Computed values

| Formula | Symmetry | Method | Result |
|---|---|---|---|
| K5RbP2 | P3m1 | DFT (PBEsol) | cell volume V 279.8 Å³; number of formula units Z 1 |
| NiPdGe2 | Pmc21 | MACE-MPA-0 (machine-learned potential) | volume of the unit cell (Z = 2) 120.5 Å³; volume per atom 15.06 Å³ |